DFT results

| Formula | Space group | Case | Theory | Remark | Result |
|---|---|---|---|---|---|
| monoclinic GaAlBN3 | Cc | neutral Al vacancy, 36-atom cell | PBEsol+D3 | - | calculated largest spacing between adjacent energy levels near the Fermi level 3.037 eV; calculated electronic gap between occupied and empty levels 0.000 eV |
| Li2BaTiO4 | I-42m | -0.75% uniaxial strain along [001] | PBEsol | - | frequency of the lowest Γ-point optical mode (negative values denote imaginary frequencies) 143.7 cm⁻¹; relative permittivity εr (electronic contribution, averaged over directions) 3.796; long-wavelength refractive index n∞ averaged over polarisation directions 1.948; signed birefringence (nε − nω) 0.038 |
| monoclinic manganese arsenide (MnAs4) | C2/m | - | r2SCAN | - | formation enthalpy -0.10 eV atom⁻¹ |
| monoclinic cesium vanadium chloride (CsVCl6) | C2/m | - | HISS | - | frequency of the lowest Γ-point optical mode (negative values denote imaginary frequencies) 26.69 cm⁻¹ |
| rhombohedral NaZnSeH | R-3m | - | PET-OMAD-S (machine-learned potential) | - | formation enthalpy -0.57 eV atom⁻¹ |
| C2/c Bi2Se3O10(110)/I4/mmm BaO2(001) interface | - | - | r2SCAN+rVV10 with HSE06 band edges | - | valence band offset ΔEv (positive if lower in the substrate) -1.39 eV |
| alpha-quartz SiO2 | P3221 | Mg-Ge pair (Mg(Si)–Ge(Si)) | HSE06 | - | net magnetic moment of the defect with charge 0 0 μ_B |
| enargite-type Cu3SbS4 | - | - | r2SCAN | - | average atomic basin volume of copper from Bader analysis 13.7 Å^3; average atomic basin volume of antimony from Bader analysis 20.0 Å^3; average atomic basin volume of sulfur from Bader analysis 23.4 Å^3 |
| monoclinic Na2HTeSO5F3 | P21/c | - | r2SCAN | - | S-site Vzz 3.56 ×10²¹ V/m²; ηQ(S) 0.06; size of the S NMR quadrupolar coupling CQ 5.97 MHz; highest NQR transition frequency for S 2.99 MHz |
| NiPd2Ag | P4/mmm | - | r2SCAN | - | magnetic moment 0.00 Bohr magnetons per atom |
| Fm-3m Pd(110)/Pmn21 Ag3AsS4(010) junction | - | - | r2SCAN+rVV10 | this method failed a lab check: work of separation | W_sep 2.34 J m⁻² |
| rhombohedral sodium tantalum bismuth oxide (Na2TaBiO6) | R3 | -1.6% biaxial strain in the (0001) plane | DD-r2SCANH | - | calculated energy band gap 3.50 eV |
| tetragonal Pr2O2Te | I4/mmm | native Te interstitial, in the growth that favours it most | r2SCAN with HSE06 band edges | further charges may be stable | midgap formation energy 1.98 eV |
| orthorhombic zirconium niobium germanide (Zr2NbGe2) | Immm | (2 1 1) surface plane | r2SCAN | - | work function 4.23 eV |
| triclinic MgSb2O2(PO4)2 | P1 | - | r2SCAN | - | hole DOS mass mdh 3.8 m_0; 300 K effective density of valence-band states NV 1.9e+20 cm⁻³; E(VB) − E(VB−1) 0.71 eV |
| orthorhombic sodium lanthanum gallium sulfide (NaLaGa4S8) | Fddd | La on the Ga site, site 32h at 0.09 0.3 0.25 | r2SCAN with HSE06 band edges | - | zero-phonon energy for electron capture at a centre of charge +1 2.15 eV; reorganization energy for electron capture by the q = +1 defect 0.63 eV; PL peak position for radiative electron capture by the +1 charge state 1.52 eV; PL FWHM (300 K, electron capture, initial charge +1) 0.44 eV |